According to r2SCAN, V3Ru2Fe2 (R-3m) (remark: doubtful) has a magnetic moment per formula unit of 2.82 μB.
According to r2SCAN, Os2TaAl (#225) has a net magnetisation per formula unit of 0.00 μB.
According to r2SCAN+U, Li2Mn5F12 (#14) has a total spin moment of 0.00 μB/formula unit.
At the r2SCAN+rVV10 level, AgInSeS (#24) shows a magnetic moment of 0.00 μB per formula unit.
According to HSEsol, TlSrI3 (#63) has a total magnetic moment of 0.00 μB per formula unit.
At the PBE level, LuNi (#194) shows a total spin moment of 0.00 μB per formula unit.
At the r2SCAN+rVV10 level, AgCd2GaTe2S2 (#8) shows a magnetic moment per formula unit of 0.00 μB.
At the PBEsol level, PtFe (#221) (remark: not the ground state) shows a total magnetic moment of 3.40 μB/formula unit.
According to r2SCAN, LiBa2Pt2 (#15) has a net magnetisation per formula unit of 0.00 μB.
At the r2SCAN+rVV10 level, YBF (#63) shows a total spin moment of 0.00 μB/formula unit.
At the r2SCAN level, Rb2SnSi3O9 (#176) shows a total spin moment per formula unit of 0.00 μB.
At the r2SCAN+U level, CuNi2GeO6 (#146) shows a magnetic moment per formula unit of 1.0 μB.